Compound & Symmetry & Case & Theory & Remark & Result \\
\hline
ordered SnS₀.₂Te₀.₈ & Imm2 & - & N12 & doubtful: the gap is so narrow that the bands may be crossed or inverted & calculated smallest direct gap 0.137 eV \\
Hf5CuSn3 & P63/mcm & spin-orbit: if heavy & the Boltzmann equation for a metal (on r2SCAN's electron-phonon coupling, with PBEsol's spin-orbit correction) & - & phonon-limited resistivity at 300 K 161.03 μΩ cm; phonon-limited resistivity at 300 K along the best direction in r2SCAN, with any correction for spin-orbit coupling 77.52 μΩ cm; ratio of the highest to the lowest resistivity by direction in r2SCAN, with any correction for spin-orbit coupling 4.50; mean free path of electrons at 300 K 1.4 nm; Drude lifetime of the electrons at 300 K in r2SCAN, with any correction for spin-orbit coupling 4.9 fs; resistivity at 300 K of a square wire 8 nm wide in r2SCAN, with any correction for spin-orbit coupling 83.2 μΩ cm \\